Simulation summary

r2SCAN run on ZrCaTeO6 [Pna2_1] finished: cell volume V (Z = 4) = 459.7 Å³, volume per atom = 12.77 Å³
revPBE run on Cd3SiS [P3m1] finished: cell volume V (Z = 1) = 113.1 Å³
AM05 run on Cu2ZnSiS4 [Pmn21] finished: cell volume V = 283.5 Å³, number of atoms in the cell = 16, volume per atom = 17.72 Å³
r2SCAN+rVV10 run on Mg4K3Cs2F13 [I4/mmm] finished: cell volume V = 622.6 Å³, number of atoms in the cell = 44